Q: What does r2SCAN meta-GGA give for Y6Mg5Ge in Cmmm?
A: The electric field gradient Vzz at Ge is -1.75 ×10²¹ V/m², the germanium electric field gradient (EFG) asymmetry parameter is 0.29, the magnitude of e²qQ/h at the Ge site is 8.31 MHz and the highest Ge NQR frequency is 1.38 MHz.